[r²SCAN] tetragonal B1 Cl1 Cu1 H4 O4 (P4/n), neutral boron monovacancy, 44 atoms per supercell: calculated maximum gap around the Fermi energy = 3.364 eV, calculated energy separation between the highest filled and lowest empty states = 0.029 eV